Calculated properties

InPO₄ (indium phosphate) in I4₁/amd by PET-OMAD-S (machine-learned potential) => cell volume V (Z = 4) 265.9 Å³
Ca₄SO₃Cl₄ in C2 by rev-vdW-DF2 => conventional cell volume (Z = 2) 505.4 Å³, volume per atom 21.06 Å³
LiMo₂O₄ in P1̄ by r²SCAN+rVV10 => cell volume V (14 atoms) 149.2 Å³
CaIrSn in P4/nmm by r²SCAN => cell volume V 138.7 Å³, number of formula units Z 2, volume per atom 23.11 Å³
TiV2O6 in Pnnm by r²SCAN+U => unit cell volume (Z = 2) 181.1 Å³
Ru₂Al₃ in I4/mmm by r²SCAN => unit cell volume (10 atoms) 135.2 Å³
Ca₃MgO₄ in Cmmm by r²SCAN => cell volume 204.6 Å³, number of atoms in the cell 16
TiNbMoAl₂ in P1̄ by PBEsol => volume of the unit cell 158.5 Å³, number of atoms in the cell 10
BaBF₅ in Pmn2₁ by PBEsol => unit-cell volume 189.1 Å³, number of formula units Z 2
Sc₃Zn₄Si₂ in P6̄2m by r²SCAN => volume of the unit cell 147.7 Å³, number of formula units Z 1
Mg₂Zr₂Cd in I4/mmm by MACE-MPA-0 (machine-learned potential) => volume of the conventional unit cell 218.8 Å³, number of atoms in the cell 10, volume per atom 21.88 Å³
Al3GaAs4 in P-43m by revPBE+D3(BJ) => unit cell volume 178.3 Å³, number of atoms in the cell 8
Fe2B in I4/mcm by PBE (remark: doubtful) => cell volume 109.6 Å³, number of atoms in the cell 12, volume per atom 9.132 Å³
Bi2AsS2 in C2/m by TM => unit cell volume 502.2 Å³, number of formula units Z 4, volume per atom 25.11 Å³
Ni₃Ag₂Cu in P3m1 by EAM (force field) => conventional cell volume 163.3 Å³, number of atoms in the cell 12, volume per atom 13.61 Å³
Cd₂YAg in Imm2 by PBEsol => unit cell volume 167.2 Å³, number of formula units Z 2, volume per atom 20.90 Å³
Mg₃SeO₆ in R3̄ by r²SCAN => unit-cell volume (hexagonal axes) 610.8 Å³, number of formula units Z 6
Ba₃ZnAs₂O in P4/mmm by HSE06 => volume of the conventional unit cell (Z = 1) 233.8 Å³
Ti2OsTe4 in Cm by r²SCAN+rVV10 => unit-cell volume 329.0 Å³, number of atoms in the cell 14
Sr(SH)₂ in R3̄m by r²SCAN => conventional cell volume (hexagonal axes, Z = 3) 331.9 Å³, volume per atom 22.13 Å³
ZrNb₂N₃ in P6̄m2 by HSE06 => unit-cell volume 130.3 Å³, number of formula units Z 2, volume per atom 10.86 Å³
NbAl2 in Cmmm by r²SCAN => unit-cell volume 193.2 Å³, number of atoms in the cell 12
rock-salt bismuth monoselenide by rSCAN => cell volume V 229.7 Å³, number of atoms in the cell 8
Cu2FeO2(BO3) in P1 by r²SCAN+U => volume of the conventional unit cell 355.7 Å³, number of atoms in the cell 36